Simulation summary

## Nd₂TeS₂ (P3̄m1, trigonal), T = 600 K
r²SCAN+rVV10 results
κ_lat (a axis): 1.8 W m-1 K-1
κ_L along b: 1.8 W m-1 K-1
lattice part of the thermal conductivity along c: 2.1 W m-1 K-1

## Ga₂AlAsSe₃ (Cm, monoclinic)
r²SCAN+rVV10 and r²SCAN results
remark: signs depend on the cell's orientation
piezoelectric strain constant d11: 1.6 pC/N
piezoelectric strain constant d12: 0.5 pC/N
piezoelectric strain constant d13: -0.2 pC/N
piezoelectric strain constant d15: 4.0 pC/N
piezoelectric strain constant d24: 3.1 pC/N
piezoelectric strain constant d26: 4.8 pC/N

## VSbO₅ (C2/c, monoclinic)
HSE results
calculated minimum direct band gap: 3.50 eV

## ZnNi₇B₁₆O₃₂ (C2, monoclinic)
r²SCAN+U results
incompressibility: 207 GPa

## Li₃Ni(PO₄)₂ (C2/m, monoclinic)
r²SCAN+U results
ρλ figure of merit along the worst transport axis: 237 ×10⁻¹⁶ Ω m²
spin polarization of the current: 100 %

## MnPdAuAl (F4̄3m, cubic)
r²SCAN results
magnetization M: 1.07 μB per atom

## Ba2ZnSe2F2 (P-4m2)
r²SCAN results
rms vibrational amplitude of barium along a single axis at T = 0 K: 0.038 Å
rms vibrational amplitude of zinc along a single axis at T = 0 K: 0.048 Å
rms vibrational amplitude of selenium along a single axis at T = 0 K: 0.045 Å
rms vibrational amplitude of fluorine along a single axis at T = 0 K: 0.065 Å

## Pd3PtIn2Te6 (P-3m1)
r²SCAN+rVV10 results
ε′(633 nm): -8.3
imaginary relative permittivity (2nk) at 633 nm: 25

## SrMg₂(AsO₄)₂ (P1̄, triclinic)
r²SCAN results
calculated minimum direct band gap: 4.48 eV

## Li₅NiF₈ (Cmmm, orthorhombic)
r²SCAN+U results
magnetization M: 0.07 μB per atom

## CsCl-type CsI, Schottky pair
RPA+ on HSE06's orbitals results
remark: not checked against measurements
formation energy at infinite separation (fully ionized defects): 1.42 eV

## P42/mnm RuO2(100) on F-43m TmNiSb(110)
r²SCAN+rVV10 results
remark: this method failed a lab check: work of separation
work of separation W_sep: 3.12 J m⁻²

## Fe₆₆Hf₉Co₈B₁₇ metallic glass (at.%)
r²SCAN results
remark: a learned potential made the glass
density ρ: 8.559 g/cm³
formation energy: -0.010 eV atom⁻¹

## La₂PdS₃ (C2/c, monoclinic)
HSE06+SOC results
intrinsic carrier concentration at 900 K: 2.3e+15 per cm³

## ordered In₀.₅Ga₀.₅F₃ (R3̄, rhombohedral), T = 300 K
r²SCAN results
κ_lat (a axis): 5.8 W m-1 K-1
κ_L along b: 5.8 W m-1 K-1
lattice part of the thermal conductivity along c: 8.1 W m-1 K-1

## NbW₂S₆ (Cm, monoclinic)
r²SCAN+D3(BJ) results
remark: doubtful: the average over energy may be far from the value at the Fermi level itself, and can even change the other way
density of electronic states g(E) within roughly 0.2 eV on either side of the Fermi level: 0.306 states/eV per atom

## Ag₂SiP₂ (I4̄2d, tetragonal), electrons in the conduction band
r²SCAN+SOC results
remark: The undoped crystal's own electrons and holes change the coefficient by 10 μV/K or more up to 10¹⁸ per cm³ at 600 K and up to 10¹⁹ at 900 K, and the second set's often at heavier doping and lower temperature too. Those values hang on the gap, and on giving electrons and holes the same relaxation time. r2SCAN usually makes a gap too narrow. HSE06 gives these bands a gap of 0.62 eV
absolute Seebeck coefficient S(T = 300 K) at doping level N = 1e+18 cm⁻³: -353 μV K⁻¹
absolute Seebeck coefficient S(T = 300 K) at doping level N = 1e+19 cm⁻³: -164 μV K⁻¹
absolute Seebeck coefficient S(T = 300 K) at doping level N = 1e+20 cm⁻³: -38 μV K⁻¹

## Ca₂BiMnSe₄ (P4/mmm, tetragonal), wavelength: 633, thickness: 10
r²SCAN+rVV10 results
plasma energy (minimum over polarisation directions): 4.79 eV
plasma frequency anisotropy ω_p,mid/ω_p,max along the principal axes: 0.98
width of the transparency window above the lowest plasmon: 0.51 eV
optical reflectivity at a wavelength of 633 nm: 4 %
localised surface plasmon Q factor (−ε_1/ε_2) for 633 nm light: 0.00
L* value: 45

## ZrCuAu (P6̄m2, hexagonal)
r²SCAN results
PDOS(E_F) of zirconium 4d orbitals per eV per atom of Zr: 1.16
PDOS(E_F) of copper 3d orbitals per eV per atom of Cu: 0.076
PDOS(E_F) of gold 5d orbitals per eV per atom of Au: 0.075

## Ca₃PdSb₂ (Pnma, orthorhombic)
r²SCAN+rVV10 results
atomic volume: 27.4 Å³ per atom

## Pd₂CrO₆ (P1̄, triclinic), T = 600 K
r²SCAN+rVV10 results
ω at 50% κ_ph accumulation (100 nm grains): 113 cm-1
ω at 90% κ_ph accumulation (100 nm grains): 244 cm-1

## BaLa₂YRu (P4/mmm, tetragonal)
r²SCAN results
interband imaginary permittivity ε″ at 3 eV: 13
interband imaginary permittivity ε″ at 5 eV: 3.6

## okayamalite (Ca₂SiB₂O₇), vacant B site
r²SCAN with HSE06 band edges results
remark: further charges may be stable
(2-/-) thermodynamic transition level above the valence band edge: 3.23 eV
(2-/-) thermodynamic transition level below the conduction band edge: 4.49 eV
(3-/2-) thermodynamic transition level above the valence band edge: 4.19 eV
(3-/2-) thermodynamic transition level below the conduction band edge: 3.54 eV

## CuIn₀.₆₂₅B₀.₃₇₅Se₂ (I4̄2d, tetragonal), chemically disordered alloy
HSE results
calculated band gap including spin-orbit coupling: 1.19 eV

## Ca₂Al₂Sn₂O₉ (Pbcn, orthorhombic)
r²SCAN results
calculated smallest same-k valence-to-conduction gap with SOC: 3.78 eV

## HgCo₃Si₄O₁₁Cl₂ (Cm, monoclinic)
r²SCAN+U+rVV10 results
incompressibility: 58 GPa

## CdSe (P6₃mc, hexagonal), Li dopant on a Cd site, Wyckoff position 2b at (1/3, 2/3, 0.25)
HSE results
remark: further charges may be stable
(-/+) thermodynamic transition level above the valence band edge: 0.18 eV
(-/+) thermodynamic transition level below the conduction band edge: 1.37 eV

## CoAg₂Ni₆Cu₆ (Fmm2, orthorhombic)
PBEsol+DMFT results
largest screened d-shell local moment in the paramagnetic phase: 1.563 μ_B
maximum instantaneous local moment of a d shell: 1.820 μ_B

## NHF6 (R3m)
r²SCAN+rVV10 results
density ρ: 2.59 g/cm³
decomposition energy ΔE_d (compound minus competing phases): 21 meV per atom
cohesion energy: 2.29 eV atom⁻¹

## CaY₃Mn₄O₁₂ (Pm, monoclinic)
r²SCAN+U results
μ_0M: 0.79 T
spin polarization P at the Fermi energy: 100 %

## RbPb₃Cl₇ (C2/m, monoclinic)
r²SCAN+rVV10 shifted to the HSE06 gap results
refractive index n (λ → ∞): 2.02
electronic contribution to the dielectric constant: 4.08
n(589 nm): 2.09
Δn(λ → ∞): 0.085
589 nm birefringence: 0.102
V-number: 20

## U₂ReSi₃ (P6₃/mmc, hexagonal)
r²SCAN results
magnitude of the U spin magnetic moment with spin-orbit coupling: 1.05 μ_B
total spin magnetic moment with spin-orbit coupling: 2.82 μB per formula unit